Simulation summary

Compound  Space group  Case  Method  Remark  Result
monoclinic Ag₃Ce₂LiS₆  C2/m, monoclinic  -  DFT-HSE06  -  computed band gap 1.27 eV
MgZr2O5  Cmcm  -  DFT-r2SCAN  -  lattice thermal conductivity in its best direction at 600 K by the Boltzmann equation in r2SCAN 5.08 W/(m K)
2H-MoSSe  -  -  DFT-r2SCAN  -  Frohlich mass (hole) 0.83 m_e; Frohlich mass (electron) 0.62 m_e
orthorhombic In₂Mg₄Pd  Cmmm, orthorhombic  -  DFT-r2SCAN  -  interband ε2 (3 eV) 11; interband ε2 (5 eV) 2.9
rhombohedral AlSbTeZn  R3m, rhombohedral  -  DD-RSH-CAM with spin-orbit coupling  -  computed band gap 2.05 eV
tetragonal Cl₅OPaRb₂  I4mm, tetragonal  -  DFT-HSE06  -  computed band gap 5.19 eV
a-Sb₀.₃₉Te₀.₃₉Ge₀.₂₂  -  -  r2SCAN+rVV10  a learned potential made the glass  density 5.83 g/cm³
cubic AlP(110)/rhombohedral AlF₃(10-14)  -  -  r2SCAN+rVV10  -  work of separation 1.03 J/m²; shortest distance across 1.80 Å; interface dipole -1.40 eV
inverse spinel Mg₂O₄Sn  Imma, orthorhombic  Mg_{Sn}, at the allowed chemical potentials that minimize its formation energy  r2SCAN with HSE06 band edges  further charges may be stable  formation energy with Fermi level in mid gap 2.81 eV
tetragonal CuPt₆Ta  P4/mmm, tetragonal  -  DFT-r2SCAN  -  elastic constant (C11) 358 GPa; elastic constant (C12) 201 GPa; elastic constant (C13) 218 GPa; elastic constant (C33) 342 GPa; elastic constant (C44) 119 GPa; elastic constant (C66) 97.3 GPa
Pd4Ag3Au2  C2/m  -  DFT-r2SCAN  -  interband ε2 (0.5 eV) 49; interband ε2 (0.75 eV) 31; interband ε2 (1 eV) 28; interband ε2 (1.25 eV) 25; interband ε2 (1.5 eV) 24; interband ε2 (2 eV) 17
trigonal ordered Ga₀.₅Al₀.₅P  P3m1, trigonal  (0001) in-plane biaxial strain of +2%  DFT-PBEsol  -  hole mass (harmonic mean over directions) 0.286 m_e; energy relative to the unstrained cell 9.128 meV/atom; mean in-plane stress, positive in tension 3.611 GPa
rhombohedral Ge₃N₄  R3c, rhombohedral  -  DFT-r2SCAN  -  net magnetic moment 0.00 μB per atom
C2H8ZnN2O4Te2  P21/c  at 8 GPa  DD-RSH-CAM  -  computed smallest direct gap 3.792 eV
tetragonal SnF₄(001)/cubic InP(100) heterointerface  -  -  r2SCAN+rVV10 with HSE06 band edges  -  valence offset (film less substrate) -4.26 eV; conduction offset (film less substrate) -0.10 eV
tetragonal Al₄La₅Mg₄  I4/m, tetragonal  -  DFT-r2SCAN  -  states at the Fermi level 0.70 per eV per atom
Ti5N2  C2/c  -  DFT-r2SCAN  -  elastic constant (C46) 4.0 GPa
TaIrRhNi  Pmmm  -  RPA@r2SCAN  -  formation energy -0.55 eV per atom
CIN  R3m  at 4 GPa  HSE12  -  computed band gap 5.51 eV
tetragonal Ir₂NiSc  P4/mmm, tetragonal  -  DFT-r2SCAN  -  elastic constant (C11) 353 GPa; elastic constant (C12) 160 GPa; elastic constant (C13) 184 GPa; elastic constant (C33) 298 GPa; elastic constant (C44) 142 GPa; elastic constant (C66) 154 GPa
orthorhombic Br₂I₂Ta  Immm, orthorhombic  -  r2SCAN+rVV10  -  mean Bader basin volume (Ta) 14.3 Å³; mean Bader basin volume (I) 39.8 Å³; mean Bader basin volume (Br) 34.4 Å³
cubic AuLi₃  Fm-3m, cubic  -  DFT-r2SCAN  -  elastic constant (C11) 39.1 GPa; elastic constant (C12) 35.2 GPa; elastic constant (C44) 25.2 GPa
tetragonal Ag₃Ba₂O₆Sr  P4/mmm, tetragonal  -  DFT-r2SCAN  -  states at the Fermi level 0.39 per eV per atom
orthorhombic PrS₃Sc  Pnma, orthorhombic  -  r2SCAN+rVV10  -  density 4.20 g/cm³; energy above competing phases -15 meV/atom